DFT results

formula & space group & method & result & observed \\
\hline
C$_6$H$_{18}$N$_{16}$O$_6$ & P$\bar{1}$ & r2SCAN+rVV10 & energy above hull 284 meV/atom; cohesive energy 4.21 eV/atom; density 1.75 g/cm³ & - \\
ScGaO$_3$ & R$\bar{3}$ & DFT-r2SCAN & energy above hull 56 meV/atom; cohesive energy 5.99 eV/atom; density 5.08 g/cm³ & - \\
yttrium phosphate & Cmcm & DFT-r2SCAN & energy above hull 25 meV/atom; cohesive energy 6.42 eV/atom; density 4.21 g/cm³ & YPO4 (xenotime (zircon type), I41/amd): density 4.307 g/cm³ (299 K, X-ray diffraction) \\
Ca$_2$SeCl$_2$ & R$\bar{3}$m & r2SCAN+rVV10 & energy above hull 24 meV/atom; cohesive energy 4.55 eV/atom; density 2.84 g/cm³ & - \\
ZnTl$_2$GeS$_4$ & I$\bar{4}$2m & r2SCAN+rVV10 & energy above hull 21 meV/atom; cohesive energy 3.44 eV/atom; density 6.01 g/cm³; formation energy with spin-orbit coupling -0.557 eV/atom & - \\
ZnSnAsP & R3m & DFT-r2SCAN & energy above hull 39 meV/atom; cohesive energy 2.98 eV/atom; density 5.02 g/cm³; formation energy with spin-orbit coupling -0.227 eV/atom & - \\
SrLaAgSeS$_2$ & Cmcm & r2SCAN+rVV10 & energy above hull 67 meV/atom; cohesive energy 4.88 eV/atom; density 5.10 g/cm³ & - \\
BeSnF4 & P21/m & r2SCAN+rVV10 & energy above hull 10 meV/atom; cohesive energy 4.79 eV/atom; density 4.07 g/cm³; formation energy with spin-orbit coupling -2.970 eV/atom & - \\
Gd$_2$SiO$_4$(CO$_3$) & P$\bar{1}$ & DFT-r2SCAN & energy above hull 0.0 meV/atom; cohesive energy 6.72 eV/atom; density 5.98 g/cm³ & - \\
Bi$_2$CuScS$_5$ & Cmc2$_1$ & DFT-r2SCAN & energy above hull 21 meV/atom; cohesive energy 3.91 eV/atom; density 5.52 g/cm³; formation energy with spin-orbit coupling -0.820 eV/atom & - \\
Ba$_2$Cu$_2$NpSe$_5$ & C2/m & r2SCAN+rVV10 & energy above hull 0.0 meV/atom; cohesive energy 4.70 eV/atom; density 6.67 g/cm³; formation energy with spin-orbit coupling -1.576 eV/atom & - \\
CuCoP$_2$O$_7$ & P1 & r2SCAN+U & energy above hull 25 meV/atom; density 4.08 g/cm³ & - \\
Rb$_4$Ce$_3$DyS$_8$ & R$\bar{3}$m & r2SCAN+rVV10 & energy above hull 5 meV/atom; density 4.24 g/cm³; net moment without the 4f moments of Dy 1 μB per formula unit & - \\
La$_2$Mg$_3$SiP$_6$ & Pnma & DFT-r2SCAN & energy above hull 0.0 meV/atom; cohesive energy 4.19 eV/atom; density 3.70 g/cm³ & - \\
Cs$_4$La$_3$YO$_8$ & R$\bar{3}$m & DFT-r2SCAN & energy above hull 14 meV/atom; cohesive energy 5.39 eV/atom; density 5.89 g/cm³ & - \\
calcium sulfoaluminate & I$\bar{4}$ & DFT-r2SCAN & energy above hull 18 meV/atom; cohesive energy 6.00 eV/atom; density 2.55 g/cm³ & Ca4Al6O12(SO4) (ye'elimite, I4132): density 2.61 g/cm³ (measured specific gravity) \\
ZnInGaTe$_3$S & P1 & r2SCAN+rVV10 & energy above hull 39 meV/atom; cohesive energy 3.10 eV/atom; density 5.34 g/cm³; formation energy with spin-orbit coupling -0.527 eV/atom & - \\
Rb$_3$SiPo$_3$ & C2/m & r2SCAN+rVV10 & energy above hull 0.0 meV/atom; cohesive energy 2.88 eV/atom; density 5.09 g/cm³; formation energy with spin-orbit coupling -0.722 eV/atom & - \\
UGeO$_4$ & I4$_1$/amd & r2SCAN+U & energy above hull 4 meV/atom; density 7.57 g/cm³ & - \\
zirconium disulfide & R$\bar{3}$m & r2SCAN+rVV10 & energy above hull 0.0 meV/atom; cohesive energy 5.84 eV/atom; density 3.72 g/cm³ & ZrS2 (P-3m1): cohesive energy 5.98 eV per atom (heats of formation); ZrS2 (phase not stated): density 3.87 g/cm³ (hexagonal) \\
LiScC & F$\bar{4}$3m & DFT-r2SCAN & energy above hull 27 meV/atom; cohesive energy 4.78 eV/atom; density 2.84 g/cm³ & - \\
Na2Pb3PuS6 & C2/m & r2SCAN+rVV10 & energy above hull 10 meV/atom; cohesive energy 3.98 eV/atom; density 6.27 g/cm³; formation energy with spin-orbit coupling -1.111 eV/atom & - \\
LaYZr$_2$O$_7$ & Imma & DFT-r2SCAN & energy above hull 32 meV/atom; cohesive energy 7.36 eV/atom; density 5.73 g/cm³ & - \\
C$_4$H$_3$Cl$_2$NS & P2$_1$/c & r2SCAN+rVV10 & energy above hull 292 meV/atom; cohesive energy 4.45 eV/atom; density 1.81 g/cm³ & - \\
BaCo(PO$_4$)$_2$ & R$\bar{3}$ & r2SCAN+U & energy above hull 91 meV/atom; density 4.41 g/cm³ & - \\
CsIF$_4$ & I4/mcm & DFT-r2SCAN & energy above hull 0.0 meV/atom; cohesive energy 2.96 eV/atom; density 3.88 g/cm³; formation energy with spin-orbit coupling -2.051 eV/atom & - \\
Cs4MnGe3Br12 & Im-3m & r2SCAN+U+rVV10 & energy above hull 19 meV/atom; density 4.48 g/cm³ & - \\
Cu$_2$ZnOsO$_6$ & C2/c & r2SCAN+U & energy above hull 81 meV/atom; density 7.06 g/cm³; formation energy with spin-orbit coupling -1.064 eV/atom & - \\
perovskite strontium cerate & - & DFT-r2SCAN & energy above hull 21 meV/atom; cohesive energy 6.29 eV/atom; density 5.74 g/cm³ & density 5.854 g/cm³ (perovskite, from unit-cell volume) \\
BaCu$_2$Ge$_2$O$_7$ & Pnma & DFT-r2SCAN & energy above hull 1 meV/atom; cohesive energy 4.89 eV/atom; density 5.20 g/cm³ & - \\
RbNaNbCl6 & P-31c & r2SCAN+rVV10 & energy above hull 57 meV/atom; cohesive energy 3.72 eV/atom; density 2.49 g/cm³ & - \\
TlBaVO$_4$ & Pnma & DFT-r2SCAN & energy above hull 0.0 meV/atom; cohesive energy 5.47 eV/atom; density 6.21 g/cm³; formation energy with spin-orbit coupling -2.568 eV/atom & - \\